Compound, Space group, Case, Functional, Remark, Result, measured
rhombohedral Cs3(B12H12)Cl, "R-3m, no. 166", -, HSE, -, calculated band-gap energy 6.4 eV, -
Bi3Te2S, P-3m1, "W substituting for Bi (next to 3 S), 4.17% W", revM11, "doubtful: the moment doesn't fit the electron count, so bands are partly filled on this k-mesh", calculated largest eigenvalue gap in the neighborhood of the Fermi level 0.221 eV; calculated energy separation between the highest filled and lowest empty states 0.000 eV; total magnetization of the cell 1.5 Bohr magnetons; maximum atom-resolved spin moment 1.667 Bohr magnetons, -
CaMnSn, P4/nmm, -, r²SCAN, "may be too low, without LO-TO splitting", highest lattice vibrational frequency 211 cm⁻¹, -
monoclinic Be4Ni3Al5O16, "C2/m, no. 12", (20-1) slab, r²SCAN, -, surface energy γ 1.7 J/m2, -
antiperovskite Ti3AlC(100) grown on tetragonal TiAl3(001), -, -, r²SCAN+rVV10, -, W_sep 3.45 J/m2; shortest film–substrate distance 2.04 Å; contact potential difference (CPD) 0.02 eV, -
ScCuAlSn, Pmmm, -, HSE, -, calculated band-gap energy 0.0 eV, -
triclinic Hf7N8, "P-1, no. 2", -, r²SCAN, -, density of states at the Fermi level with spin-orbit coupling 0.20 per eV per atom; SOC-corrected cohesive energy 7.27 eV/atom, -
monoclinic K5TlCl6, "C2/m, no. 12", -, r²SCAN+SOC, -, valence-band spin-splitting energy 0.00 meV; coefficient α of the SOC-induced valence-band spin splitting 0.00 eV Å; conduction-band spin splitting 0.00 meV; linear spin-splitting coefficient of the conduction band 0.00 eV Å, -
trirutile-type Li2MoF6, P42/mnm, -, r²SCAN+U, -, m*_DOS (electrons) 12 mₑ; Nc at room temperature 1e+21 cm^-3; energy of the next same-spin conduction band above the lowest conduction band 0.00 eV; energy of the opposite-spin conduction band minimum above the CBM 1.16 eV; mh* 10 mₑ; hole DOS effective mass 5.5 mₑ, -
monoclinic Ba2CeThP4, "P2/m, no. 10", -, r²SCAN+rVV10, -, calculated SOC-corrected minimum direct gap 0.65 eV, -
NaCaBiF6, P3, -, r²SCAN, -, effective mass of conduction electrons within the a–b plane 1.1 mₑ; electron effective mass along the c axis 0.76 mₑ, -
orthorhombic Ti4InBi, "Cmmm, no. 65", -, r²SCAN, -, volume per atom 19 Å³ per atom, -
calcite-type CoCO3, -, -, "r²SCAN+U, Reuss's bound at 300 K", -, B0 121 GPa, bulk modulus 125 GPa
monoclinic Na2Dy2B2TeO10, "P21/c, no. 14", -, r²SCAN, -, mean atoms-in-molecules (AIM) basin volume for Na 8.7 Å³; mean atoms-in-molecules (AIM) basin volume for Dy 13.3 Å³; mean atoms-in-molecules (AIM) basin volume for B 1.5 Å³; mean atoms-in-molecules (AIM) basin volume for Te 8.4 Å³; mean atoms-in-molecules (AIM) basin volume for O 14.9 Å³, -
rhombohedral Ti8C5, "R-3m, no. 166", -, r²SCAN, -, r.m.s. amplitude of thermal vibration of Ti along the c-axis at T = 298 K 0.056 Å; rms displacement of Ti perpendicular to c at 298 K 0.056 Å; r.m.s. amplitude of thermal vibration of C along the c-axis at T = 298 K 0.066 Å; rms displacement of C perpendicular to c at 298 K 0.061 Å, -
trigonal BaCo2O6, "P-31m, no. 162", -, r²SCAN, -, DOS near EF (about ±0.4 eV) 0.380 states/eV per atom; spin polarization near EF -97.81 %; highest zone-center phonon frequency of the computed cell 681.7 cm⁻¹; maximum atom-resolved spin moment 1.116 Bohr magnetons, -
monoclinic CaMnCl4, "P2/m, no. 10", -, r²SCAN+U+rVV10 shifted to the HSE06 gap, -, refractive index at 589 nm for light polarized along a 1.74; refractive index nc at 589 nm 1.78; refractive index for 589 nm light polarised parallel to the b-axis 1.78, -
monoclinic NiCu4Au, "C2/m, no. 12", -, r²SCAN, -, modulus of rigidity (G) 50.4 GPa; modulus of elasticity in tension 138 GPa; Poisson's ratio 0.37; mass density 11.5 g/cm3; bulk modulus (K) 170 GPa; Ranganathan–Ostoja-Starzewski anisotropy index 1.6, -
monoclinic Sc4Ir2In5, "P2/m, no. 10", -, r²SCAN, -, density of states at the Fermi level 0.54 per eV per atom, -
tetragonal YScInN3, "P4/nmm, no. 129", "(100) slab, thickness t = 9.9 Å", MS0, -, VBM depth below vacuum 3.7 eV, -
trigonal NbVRuC, "P-3m1, no. 164", -, optB88-vdW, -, DOS near EF (about ±0.2 eV) 0.766 states/eV per atom, -
W2Nb, Cmcm, "+2.4% biaxial strain in the (100) plane, other dimensions held", HSE, -, DOS near EF (about ±0.2 eV) 0.393 states/eV per atom; E_strain 35.64 meV/atom; direction-averaged in-plane stress σip (positive for tension) 13.81 GPa, -
triclinic C20H32CdN4O6S2, "P-1, no. 2", -, r²SCAN+rVV10, -, calculated band-gap energy 3.1 eV, -
orthorhombic WRuCoNi, "Pmmm, no. 47", biaxially strained by +2% in the (001) plane, OFR2, -, magnetization M 0.2 μB/atom, -
BaSeO3, P21/m, "(11-1) surface, ending in O over SeO, from the bulk band edges", HSE, -, E_vac − E_CBM 1.3 eV, -
cubic ScNiSb(110)/cubic Y2Ti2O7(110), -, -, r²SCAN+rVV10 with HSE06 band edges, -, valence band lineup (ScNiSb measured from Y2Ti2O7) 4.16 eV; conduction band lineup (ScNiSb measured from Y2Ti2O7) 0.02 eV, -
CoNi2, P-3m1, "(0001) surface, 12.0 Å film", rVV10, -, calculated band-gap energy 0.0 eV, -
tetragonal Hf3Mn2Zn, "P4/mmm, no. 123", -, r²SCAN, -, Drude plasma energy ħΩ_p 4.10 eV; r.m.s. Fermi speed 3.28 ×10⁵ m/s; ρλ 11.0 ×10⁻¹⁶ Ω m²; min. plasma freq. 2.23 eV; maximum plasma frequency 4.76 eV; ρ × λ (best axis) 8.29 ×10⁻¹⁶ Ω m², -
C9H9NO4, P-1, -, r²SCAN+rVV10, -, B0 12 GPa, -
cubic MgPtAs, "F-43m, no. 216", -, r²SCAN, -, volume per atom 19 Å³ per atom, -
ScPdAg, I4mm, "(100) surface, 8.5 Å film", mBEEF, doubtful, DOS near EF (about ±0.2 eV) 0.476 states/eV per atom, -
orthorhombic BaSiN2, "Cmce, no. 64", absolute temperature 600 K, r²SCAN, -, median vg of heat-carrying phonons along the κ_max direction 2.5 km s⁻¹; median τ of heat-carrying phonons along the κ_max direction 2.7 ps, -